r2SCAN+U+rVV10 run on Cs3CoCl5 (I4/mcm) finished: ρ = 3.53 g/cm^3, energy above the convex hull of competing phases = -13 meV atom⁻¹
PBEsol run on Al5RhW2 (P4/mmm) finished: ρ = 8.523 g/cm^3, mean nearest-neighbour distance = 2.690 Å, lattice parameter a = 3.804 Å, unit-cell parameter c = 8.152 Å, Rh-site bond length averaged over the 12 nearest neighbours = 2.721 Å
r2SCAN run on ScCuSe2 (P3m1) finished: ρ = 5.29 g/cm^3, energy above the convex hull of competing phases = 12 meV atom⁻¹, cohesive energy = 4.53 eV per atom [experimental value: ScCuSe2 (trigonal, P-3): density 5.39 g/cm³ (X-ray)]
r2SCAN+rVV10 run on NbCsI6 (C2/c) finished: ρ = 5.10 g/cm^3, energy above the convex hull of competing phases = -11 meV atom⁻¹, cohesive energy = 2.90 eV per atom
r2SCAN run on NiSi4P3 (Pmn2_1) finished: ρ = 3.06 g/cm^3, energy above the convex hull of competing phases = 51 meV atom⁻¹, cohesive energy = 4.40 eV per atom, density of states at the Fermi level = 0.22 per eV per atom
r2SCAN+U run on GaCeCs2I6 (Fm-3m) finished: ρ = 4.12 g/cm^3, energy above the convex hull of competing phases = 55 meV atom⁻¹
r2SCAN run on RuYPb2O6 (C2/m) finished: ρ = 8.37 g/cm^3, energy above the convex hull of competing phases = 41 meV atom⁻¹, cohesive energy = 5.18 eV per atom
r2SCAN+U run on MnCoF4 (P2/m) finished: ρ = 4.29 g/cm^3
r2SCAN run on Ni6MnCa2 (Imm2) finished: ρ = 6.40 g/cm^3, cohesive energy = 4.04 eV per atom, density of states at the Fermi level = 0.611 per eV per atom
r2SCAN run on Cu2SeI (P-3m1) finished: ρ = 5.89 g/cm^3, energy above the convex hull of competing phases = 123 meV atom⁻¹, cohesive energy = 2.98 eV per atom, density of states at the Fermi level = 0.18 per eV per atom
r2SCAN+rVV10 run on Mg8O7F2 (P-1) finished: ρ = 3.39 g/cm^3, cohesive energy = 5.21 eV per atom
PBE run on AlFe3 (P6_3/mmc) finished: ρ = 6.65 g/cm^3, energy above the convex hull of competing phases = 18 meV atom⁻¹, cohesive energy = 4.72 eV per atom, density of states at the Fermi level = 0.58 per eV per atom [experimental value: AlFe3 (Fm-3m): density 6.7 g/cm³]
r2SCAN run on TiFe2S4 (C2/m) finished: ρ = 4.06 g/cm^3, energy above the convex hull of competing phases = 54 meV atom⁻¹, cohesive energy = 4.59 eV per atom
r2SCAN run on Be2V (Fd-3m) finished: ρ = 3.97 g/cm^3, cohesive energy = 4.33 eV per atom, density of states at the Fermi level = 0.41 per eV per atom [experimental value: Be2V (P63/mmc): density 3.834 g/cm³ (X-ray density)]
r2SCAN run on Ta5W2Re2Sn (R-3m) finished: ρ = 17.21 g/cm^3, cohesive energy = 7.61 eV per atom, density of states at the Fermi level = 0.33 per eV per atom
r2SCAN run on Ni2ScSi2 (I4/mmm) finished: ρ = 5.29 g/cm^3, energy above the convex hull of competing phases = -47 meV atom⁻¹, cohesive energy = 5.34 eV per atom, density of states at the Fermi level = 0.68 per eV per atom
r2SCAN run on ThCN (C2/m), no spin finished: ρ = 8.38 g/cm^3, cohesive energy = 7.26 eV per atom
r2SCAN+rVV10 run on PdLi2H4 (Cmce) finished: ρ = 3.29 g/cm^3, energy above the convex hull of competing phases = 14 meV atom⁻¹, cohesive energy = 2.78 eV per atom
r2SCAN+rVV10 run on NaLaSn2S4 (I-4m2) finished: ρ = 4.48 g/cm^3, energy above the convex hull of competing phases = 63 meV atom⁻¹, cohesive energy = 4.32 eV per atom
r2SCAN run on RhThAs (P6_3mc) finished: ρ = 10.87 g/cm^3, cohesive energy = 6.06 eV per atom, density of states at the Fermi level = 0.16 per eV per atom
PBE run on ReMoO6 (Fm-3m) finished: ρ = 5.75 g/cm^3, energy above the convex hull of competing phases = 18 meV atom⁻¹, cohesive energy = 5.90 eV per atom, density of states at the Fermi level = 0.16 per eV per atom
PBE run on W2CoLi2O8 (P-1) finished: ρ = 6.79 g/cm^3, energy above the convex hull of competing phases = 34 meV atom⁻¹, cohesive energy = 5.84 eV per atom
PBE run on GaLiF4 (C222_1) finished: ρ = 1.90 g/cm^3, energy above the convex hull of competing phases = 39 meV atom⁻¹, cohesive energy = 4.17 eV per atom
r2SCAN run on WGa3Zn2Lu3O14 (P321) finished: ρ = 7.71 g/cm^3, energy above the convex hull of competing phases = 192 meV atom⁻¹, cohesive energy = 5.64 eV per atom